[r²SCAN + SOC] Ag2Ta2O3F6 in P212121: Eg (r2SCAN+SOC) = 3.19 eV